FeAl₂ (Fmmm, #69); HISS; unit cell volume (24 atoms): 375.0 Å³